Q: What does PBEsol give for Ga4BAs5 in R3m (-0.5% [11-20] uniaxial strain)?
A: The lowest optical phonon at the zone centre (negative if imaginary) is 45.26 cm⁻¹.

Task: estimate the PET-OMAD-S (machine-learned potential) result for ScPd2Ga in P4/mmm.
Answer: lowest optical phonon at the zone centre (negative if imaginary) 90.81 cm⁻¹

Q: What does PET-OMat-S+D3(BJ) (machine-learned potential) give for HgZn4Se2Te3 in R3m (+2.4% strain along [11-20], no Poisson relaxation)?
A: The lowest optical phonon at the zone centre (negative if imaginary) is 19.84 cm⁻¹.

Task: estimate the PBEsol result for La2BiO2 in I4/mmm.
Answer: lowest optical phonon at the zone centre (negative if imaginary) 61.60 cm⁻¹